DFT results

DFT (r2SCAN) gives BrClEu<sub>2</sub>F<sub>2</sub> (P4mm) an energy separation to the next valence band of the same spin of 0.00 eV.
r2SCAN+U+rVV10 gives Sn3VBr8 (R-3m) an energy separation to the next valence band of the same spin of 0.02 eV.
DFT (r2SCAN) gives CuO<sub>9</sub>Sr<sub>3</sub>Ta<sub>2</sub> (C2/m) an energy separation to the next valence band of the same spin of 0.54 eV.
DFT (r2SCAN) gives Sr2Pb2GdCu3O8 (P4/mmm) an energy separation to the next valence band of the same spin of 0.00 eV.
r2SCAN+U gives Ba<sub>2</sub>MoNbO<sub>6</sub> (Fm-3m) an energy separation to the next valence band of the same spin of 0.43 eV.
r2SCAN+U gives LaO<sub>8</sub>Sr<sub>3</sub>V<sub>2</sub> (Amm2) an energy separation to the next valence band of the same spin of 0.01 eV.
r2SCAN+rVV10 gives NpRb<sub>2</sub>S<sub>6</sub>Sc<sub>2</sub> (C2/m) an energy separation to the next valence band of the same spin of 0.03 eV.
DFT (r2SCAN) gives Pd2MoO6 (P42/mnm) an energy separation to the next valence band of the same spin of 0.00 eV.
r2SCAN+rVV10 gives AgKNpTe<sub>3</sub> (Cmcm) an energy separation to the next valence band of the same spin of 0.00 eV.
r2SCAN+rVV10 gives K<sub>2</sub>LaNpS<sub>4</sub> (P2/m) an energy separation to the next valence band of the same spin of 0.22 eV.
r2SCAN+U predicts that CrO<sub>5</sub>Sr<sub>3</sub> (I4/mcm) has an energy separation to the next valence band of the same spin of 0.00 eV.
r2SCAN+U gives FeO<sub>5</sub>PZn (Cc) an energy separation to the next valence band of the same spin of 0.00 eV.
r2SCAN+U gives NiO<sub>4</sub>PRb (R-3) an energy separation to the next valence band of the same spin of 0.03 eV.
r2SCAN+U predicts that Fe8SiO12 (P21/m) has an energy separation to the next valence band of the same spin of 0.00 eV.
r2SCAN+U predicts that Ca<sub>2</sub>LaO<sub>6</sub>U (Pc) has an energy separation to the next valence band of the same spin of 0.00 eV and an energy distance to the opposite-spin VBM of 1.38 eV.
DFT (r2SCAN) gives Ba<sub>2</sub>O<sub>5</sub>RbRu (Immm) an energy separation to the next valence band of the same spin of 0.00 eV.